DFT results

According to r2SCAN meta-GGA, GeNa2Rh2Se6 in C2/m, #12 has an occupied Se 4p band center relative to the valence band maximum of -2.61 eV. According to r²SCAN+rVV10, K2PbSSe in P2_1/m, #11 has an occupied Se 4p band center relative to the valence band maximum of -1.58 eV, a per-atom electron population of the occupied S(3p) states of 5.1 and an occupied S 3p band center relative to the valence band maximum of -1.51 eV. According to r²SCAN+rVV10, Br5GeKPb in C2/c, #15 has an occupied Ge 4s band center relative to the valence band maximum of -6.00 eV, a per-atom electron population of the occupied Ge(4p) states of 1.7, a per-atom electron population of the occupied Br(4p) states of 5.4 and an occupied Br 4p band center relative to the valence band maximum of -1.90 eV. According to r²SCAN+rVV10, PuScSe4Tl2 in P2/m, #10 has an occupied Pu 5f band center relative to the valence band maximum of -0.63 eV, a per-atom electron population of the occupied Se(4p) states of 4.6 and an occupied Se 4p band center relative to the valence band maximum of -2.70 eV. According to r²SCAN+rVV10, Cl6SbTlZn in P312, #149 has an occupied Sb 5s band center relative to the valence band maximum of -7.16 eV, a per-atom electron population of the occupied Sb(5p) states of 1.9, a per-atom electron population of the occupied Cl(3p) states of 5.5 and an occupied Cl 3p band center relative to the valence band maximum of -2.57 eV. At the r²SCAN+rVV10 level, TlHg5Br11 in C2/m shows an occupied Br 4p band center relative to the valence band maximum of -1.45 eV. According to r²SCAN+rVV10, K2MnP2S6 in P2_1/c, #14 has an occupied S 3p band center relative to the valence band maximum of -2.69 eV. At the r²SCAN+rVV10 level, Ba2LiPaS5 in Cmc2_1, #36 shows an occupied S 3p band center relative to the valence band maximum of -1.54 eV. At the r²SCAN+U level, RbCeHg2I8 in P-1 shows an occupied Hg 5d band center relative to the valence band maximum of -6.61 eV, a per-atom electron population of the occupied I(5p) states of 5.4 and an occupied I 5p band center relative to the valence band maximum of -1.60 eV. At the r²SCAN+rVV10 level, Ba3PbTe4 in Pmmm, #47 shows an occupied Te 5s band center relative to the valence band maximum of -9.44 eV, a per-atom electron population of the occupied Te(5p) states of 5.2 and an occupied Te 5p band center relative to the valence band maximum of -0.98 eV. At the r²SCAN+rVV10 level, CdCsHoTe3 in Cmcm, #63 shows an occupied Te 5s band center relative to the valence band maximum of -10.52 eV, a per-atom electron population of the occupied Te(5p) states of 4.9 and an occupied Te 5p band center relative to the valence band maximum of -1.85 eV. According to r²SCAN+rVV10, Br6Cs2GeSn in Fm-3m, #225 has an occupied Ge 4s band center relative to the valence band maximum of -7.85 eV, a per-atom electron population of the occupied Ge(4p) states of 1.7, a per-atom electron population of the occupied Br(4p) states of 5.5 and an occupied Br 4p band center relative to the valence band maximum of -3.79 eV. At the r²SCAN+rVV10 level, Br4CsMgTl in P2_1/m, #11 shows an occupied Br 4p band center relative to the valence band maximum of -1.37 eV. At the r²SCAN+rVV10 level, S4Tl3V in I-43m, #217 shows an occupied S 3p band center relative to the valence band maximum of -1.58 eV. At the r²SCAN+rVV10 level, AsK2Tl in P2_1/m, #11 shows an occupied As 4s band center relative to the valence band maximum of -9.47 eV, a per-atom electron population of the occupied As(4p) states of 4.1 and an occupied As 4p band center relative to the valence band maximum of -1.17 eV. At the r2SCAN meta-GGA level, Ga2MnS4 in P-42m, #111 shows an occupied S 3p band center relative to the valence band maximum of -2.89 eV.